| compound | space group | theory | optical dielectric constant (real part, 633 nm) | imaginary part of the relative permittivity at 633 nm |
|---|---|---|---|---|
| Co₂MnMgC | P4/mmm | r2SCAN meta-GGA | 5.3 | 19 |
| Al₄PdRu₃ | Pmmm | r2SCAN meta-GGA | 3.1 | 12 |
| Al₁₂TaMg₁₆ | I4̄3m | r2SCAN meta-GGA | -29 | 35 |
| InZn₂Ca | Pmma | r2SCAN meta-GGA | -11 | 27 |
| Sn₃GaPt₄Ca₂ | P4̄m2 | r2SCAN meta-GGA | -9.5 | 12 |
| Ga₂Co₅Mn | I4/mmm | r2SCAN meta-GGA | -2.9 | 20 |
| FeMnY₂Cl₂ | P3m1 | r2SCAN+rVV10 | 6.2 | 8.2 |
| hexagonal Pd2Ge | P-62m | r2SCAN meta-GGA | 6.1 | 24 |
| Mn₇AgO₁₂ | Im3̄ | r2SCAN+U | 4.8 | 4.3 |
| Y3ScZn4 | R-3m | r2SCAN meta-GGA | 2.1 | 18 |
| CuRhSrGe₂ | I4̄m2 | r2SCAN meta-GGA | -1.6 | 5.6 |
| PtSc₆As₂Se₃ | C2/m | r2SCAN meta-GGA | 4.4 | 6.6 |
| Al₅Zn₂Ag₄ | C2/m | r2SCAN meta-GGA | -10 | 38 |
| IrNbTa₆ | Cmmm | r2SCAN meta-GGA | -6.1 | 24 |
| PtPdRh₆ | C2/m | r2SCAN meta-GGA | -35 | 30 |
| AlGaIrNi | P4mm | r2SCAN meta-GGA | -3.4 | 10 |
| Al₂ZnAu₂La | P3̄m1 | r2SCAN meta-GGA | -4.7 | 20 |
| GaZn₂MgSr | Imm2 | r2SCAN meta-GGA | -3.6 | 16 |
| AlAu₂AgSr | I4̄m2 | r2SCAN meta-GGA | -17 | 14 |
| Mo₅V₄Ti | P4/mmm | r2SCAN meta-GGA | -1.2 | 28 |
| Zn₂Cu₄Hf₃ | C2/m | r2SCAN meta-GGA | -6.8 | 23 |
| Pd₂IrSc₄ | R3̄m | r2SCAN meta-GGA | -1.6 | 13 |
| Zn₃LaSi₂ | C2/m | r2SCAN meta-GGA | -0.88 | 26 |
| Sc3Ir4Si4 | Immm | r2SCAN meta-GGA | 5.8 | 17 |